Computed values

Q: What does HSE give for the Al_Ga-N_O complex in beta-gallia (remark: Al_Ga–N_O(+4) has rearranged away from the named sites; the host may rearrange around Al_Ga–N_O(+4))?
A: The pair binding energy (positive means attraction) for Al_Ga (q = 0) + N_O (q = +4) → (Al_Ga-N_O) (q = +4) is -0.14 eV.

Q: What does PBE0 give for Si on Hf's site next to Y on Hf's site in monoclinic HfO2 (space group P21/c) (remark: the host may rearrange around Y_Hf(+1))?
A: The pair binding energy (positive means attraction) for Si_Hf (q = +1) + Y_Hf (q = +1) → (Si_Hf-Y_Hf) (q = +2) is 0.56 eV.